Calculated properties

LiNbBr6 (R-3) was studied in PW91, where its unit cell volume (hexagonal axes) equals 724.4 Å³ and its number of formula units Z equals 3. Within DFT (r2SCAN), Ru2TiAl (I4/mmm) is found to have a conventional cell volume (16 atoms) of 221.3 Å³. Within SevenNet-0 (machine-learned potential), Au is found to have a volume of the unit cell (4 atoms) of 72.58 Å³. Within DFT (PBE), Ag2PdBr4 (P4/mmm) is found to have a unit cell volume (Z = 1) of 191.0 Å³. Within r²SCAN+U, K2U3TaO12 (C2/m) is found to have a conventional cell volume of 670.3 Å³, a number of formula units Z of 2 and a volume per atom of 18.62 Å³. Hf4ZrN6 (Cmcm) was studied in DFT (r2SCAN), where its unit-cell volume (44 atoms) equals 524.5 Å³. anatase TiO2 (I4_1/amd) was studied in DFT (r2SCAN), where its volume of the unit cell (12 atoms) equals 137.5 Å³ and its volume per atom equals 11.46 Å³. Within DFT (PBE), Tb4Mn3C6 (R-3m) is found to have a unit cell volume (hexagonal axes) of 539.8 Å³ and a number of atoms in the cell of 39. InAl2N3 (P3m1) was studied in PET-OMAD-S (machine-learned potential), where its unit cell volume (Z = 1) equals 72.48 Å³ and its volume per atom equals 12.08 Å³. Se8S (C2) was studied in r²SCAN+rVV10, where its unit-cell volume (Z = 6) equals 1436 Å³. Ti5CoSb2 (I4/mcm) was studied in DFT (r2SCAN), where its conventional cell volume equals 553.9 Å³, its number of atoms in the cell equals 32 and its volume per atom equals 17.31 Å³. PtNi (Pmmn) was studied in SevenNet-l3i5 (machine-learned potential), where its unit cell volume equals 53.25 Å³ and its number of formula units Z equals 2.